{"compound": "MgGa", "space_group": "C2/m", "system": "+1.6% uniaxial strain along [001]", "method": "DFT (r2SCAN)", "remark": "doubtful: the cells may differ in a second way, such as a distortion that only some of them made, so their differences needn't come from the stated change", "DOS near EF (about ±0.2 eV) [states/eV per atom]": 0.348, "mean Fermi speed [10⁵ m/s]": 10.76, "E_strained − E_unstrained [meV atom⁻¹]": 0.286, "tension-positive uniaxial stress [GPa]": 0.711}
{"compound": "Li5GaS4", "space_group": "P21/m", "system": "n-type carriers", "method": "r2SCAN + spin-orbit coupling", "peak τ-scaled power factor σS²/τ at 300 K under the constraint abs(S) ≥ 100 μV K⁻¹ [×10¹⁰ W/(m K² s)]": 3.7, "peak τ-scaled power factor σS²/τ at 600 K under the constraint abs(S) ≥ 100 μV K⁻¹ [×10¹⁰ W/(m K² s)]": 12}
{"compound": "Sc8Ga2Sn", "space_group": "C2/m", "method": "DFT (r2SCAN)", "calculated energy gap including spin-orbit interaction [eV]": 0.00}
{"compound": "Y8AuTe4Se3", "space_group": "R-3m", "method": "r2SCAN+rVV10", "Y 4d partial density of states at the Fermi level per eV per Y atom": 0.82, "Au 5d partial density of states at the Fermi level per eV per Au atom": 0.062, "Te 5s partial density of states at the Fermi level per eV per Te atom": 0.004, "Te 5p partial density of states at the Fermi level per eV per Te atom": 0.13, "Se 4p partial density of states at the Fermi level per eV per Se atom": 0.055}
{"compound": "Sr3Lu4O9", "space_group": "R32", "method": "DFT (r2SCAN)", "band gap pressure coefficient [meV/GPa]": 8.5, "calculated band gap volume deformation potential [eV]": -1.07, "calculated change in the smallest direct energy gap per unit volumetric strain [eV]": -1.07, "bulk modulus (K) [GPa]": 126}
{"compound": "tarapacaite (potassium chromate)", "system": "(100) surface, K-terminated, with 3 O, Cr and KO beneath", "method": "DFT (r2SCAN)", "surface formation energy [J/m²]": 0.4}
{"compound": "Ti6CTe", "space_group": "R-3m", "method": "DFT (r2SCAN)", "interband ε2 at 0.5 eV": 46, "interband ε2 at 0.75 eV": 34, "interband ε2 at 1 eV": 30, "interband ε2 at 1.25 eV": 31, "interband ε2 at 1.5 eV": 27, "interband ε2 at 2 eV": 27}
{"compound": "Sr2Mg3Ag2", "space_group": "C2/m", "method": "DFT (r2SCAN)", "unscreened plasma frequency [eV]": 4.49, "root mean square (RMS) electron velocity on the Fermi surface [×10⁵ m/s]": 6.76, "electrical resistivity times electron MFP [×10⁻¹⁶ Ω m²]": 17.8, "ħω_p,min [eV]": 3.77, "ωp,max [eV]": 5.28, "ρ0λ along the best axis [×10⁻¹⁶ Ω m²]": 13.8}
{"compound": "SrPd2SnSb", "space_group": "P4/nmm", "method": "DFT (r2SCAN)", "calculated energy gap including spin-orbit interaction [eV]": 0.00}
{"compound": "K3AlTe3", "space_group": "P21/c", "method": "r2SCAN+rVV10", "effective electron mass in the b direction [m_0]": 0.63, "me* at 16° from the ab-plane normal [m_0]": 0.78, "conduction-band effective mass at 16° from the a axis [m_0]": 2.4}
{"compound": "KAl(SO4)2 (potassium aluminum sulfate)", "space_group": "C2/m", "method": "r2SCAN shifted to the HSE06 gap", "absorption threshold for vertical transitions at α = 1 μm⁻¹ [eV]": 9.19, "calculated excess of the optical onset over the energy gap [eV]": 1.33, "absorption threshold for vertical transitions at α = 10 μm⁻¹ [eV]": 9.82, "absorption coefficient at 589 nm from direct transitions [per μm]": 0.00, "theoretical maximum power conversion efficiency of a 0.5 μm thick solar cell from direct absorption [%]": 0.0}
{"compound": "V2PtGe", "space_group": "P4/mmm", "method": "DFT (r2SCAN)", "average Bader charge of V [e]": 0.92, "average Bader charge of Pt [e]": -1.53, "average Bader charge of Ge [e]": -0.32}
{"compound": "Rb2KPaF8", "space_group": "I-4m2", "method": "DFT (r2SCAN)", "energy above the hull (EAH) [meV atom⁻¹]": 3, "cohesion energy [eV atom⁻¹]": 4.96, "density [g/cm^3]": 4.39, "formation energy with SOC [eV atom⁻¹]": -3.657}
{"compound": "Zn7Ni8FeO16", "space_group": "R-3m", "method": "r2SCAN+U", "calculated bandgap energy [eV]": 1.4}
{"compound": "benitoite (BaTiSi3O9)", "system": "at 300 K", "method": "DFT (r2SCAN)", "size of cubic forces relative to harmonic forces in per cent for classical thermal motion": 14, "four-phonon scattering as a percentage of all scattering of heat-carrying phonons": 8, "Wigner coherence term as a percentage of total κL": 17}
{"compound": "Co2O", "space_group": "Pnnm", "method": "hybrid DFT (HSE06)", "E_f [eV atom⁻¹]": -0.6}
{"compound": "Ba3Mg2Cu2P4", "space_group": "P-3m1", "method": "DFT (PBEsol)", "lowest ω_opt(Γ) (< 0 if imaginary) [cm⁻¹]": 52.38}
{"compound": "SrY2Zn6", "space_group": "P6/mmm", "method": "DFT (r2SCAN)", "real part of the dielectric function at 633 nm": -8.3, "imaginary part of the dielectric constant at a wavelength of 633 nm": 8.2}
{"compound": "CaPb2UO6", "space_group": "P21/c", "system": "n-type carriers", "method": "HSE06 + spin-orbit coupling", "remark": "The electrons are so heavy that they may hop rather than move in bands, which the calculation assumes", "thermopower at 300 K for a doping level of 1e+18 cm⁻³ [μV K⁻¹]": -757, "thermopower at 300 K for a doping level of 1e+19 cm⁻³ [μV K⁻¹]": -559, "thermopower at 300 K for a doping level of 1e+20 cm⁻³ [μV K⁻¹]": -361, "thermopower at 300 K for a doping level of 1e+21 cm⁻³ [μV K⁻¹]": -167}
{"compound": "ordered Hf0.25Ti0.75As0.5P0.5", "space_group": "P3m1", "method": "PET-MAD-S 1.6 (machine-learned potential)", "lowest ω_opt(Γ) (< 0 if imaginary) [cm⁻¹]": 102.7}
{"compound": "interface of InSb0.375As0.625 with InSb0.625P0.375, pseudomorphic on InSb0.375As0.625(001)", "method": "HSE06 + spin-orbit coupling", "remark": "a layer has next to no gap", "VBM of InSb0.375As0.625 relative to InSb0.625P0.375 [eV]": -0.067}
{"compound": "Ag2AlSbTe4", "space_group": "I-4", "method": "hybrid DFT (HSE06)", "high-frequency dielectric constant": 9.95, "n": 3.15, "linear birefringence": 0.033, "sub-bandgap reflectance": 0.269, "high-frequency polarizability α∞ [Å³ per formula unit]": 47.8}
{"compound": "Sr2V0.467Co0.533O4", "space_group": "I4/mmm", "system": "randomly mixed alloy", "method": "r2SCAN+U", "remark": "One of its two starts of the spins gave no result, and may have been far lower, so its energies are only upper limits", "average volume per atom [Å³/atom]": 13}
{"compound": "Cs2CeI2Br4", "space_group": "I4/mmm", "method": "r2SCAN+rVV10", "m* of holes parallel to the (001) plane [m_0]": 1.9, "hole effective mass along the c axis [m_0]": 0.86}
{"compound": "KUO3Br", "space_group": "Cmcm", "method": "DFT (r2SCAN)", "me* (DOS) [m_0]": 20, "effective density of states for electrons at T = 300 K [cm^-3]": 2.3e+21, "energy difference between the first and second conduction bands [eV]": 0.00, "mh* [m_0]": 3.2, "DOS effective mass m*_DOS (holes) [m_0]": 4.5, "NV (300 K) [cm^-3]": 2.4e+20}
{"compound": "NpPu2F8", "space_group": "C2/m", "method": "DFT (r2SCAN)", "total DOS at the Fermi energy calculated with SOC [per eV per atom]": 0.85}
{"compound": "CoNiPt", "space_group": "Imm2", "method": "DFT (r2SCAN)", "calculated bandgap energy [eV]": 0.0}
{"compound": "Y2Ru5ZnB2", "space_group": "P4/mbm", "method": "DFT (r2SCAN)", "CIELAB lightness L*": 76, "CIELAB a*": 6, "yellowness (b*)": 9, "CIELAB chroma C*": 10}
{"compound": "Ag2SeF6", "space_group": "C2/m", "method": "DFT (r2SCAN)", "remark": "has imaginary modes; without LO-TO splitting", "ω_max(Γ) [cm⁻¹]": 518}
{"compound": "TaNbCSe2", "system": "2D sheet", "method": "r2SCAN+rVV10", "remark": "doubtful", "workfunction [eV]": 5.2}
{"compound": "rock-salt HfN", "space_group": "Fm-3m", "system": "+3.6% shear strain between [110] and [001]", "method": "hybrid DFT (HSE06)", "lowest ω_opt(Γ) (< 0 if imaginary) [cm⁻¹]": 504.9}
{"compound": "hcp thulium", "space_group": "P63/mmc", "method": "DFT (r2SCAN)", "N(EF) [per eV per atom]": 0.85}